r²SCAN+U predicts that K4Mn3F12 (I4_1/amd) has a net magnetic moment of 0.00 μB per atom.
DFT (PBE) predicts that YbFe2O4 (R-3m) has a net magnetic moment of 0.07 μB per atom.
r²SCAN+rVV10 gives chalcopyrite CuInSe2 (I-42d) a net magnetic moment of 0.00 μB per atom.
DFT (r2SCAN) gives Ag2Cr3Hf4Si3O24 (C2) a net magnetic moment of 0.00 μB per atom.
rVV10 predicts that CuSiS3 (C2/m) has a net magnetic moment of 0.10 μB per atom.
r²SCAN+U gives Sr2Ti2O5 (Cmmm) a net magnetic moment of 0.00 μB per atom.
DFT (r2SCAN) gives LaPt2Al3 (C2/m) a net magnetic moment of 0.00 μB per atom.
r²SCAN+U+rVV10 predicts that CoH6C4O6 (P2_1/c) has a net magnetic moment of 0.00 μB per atom.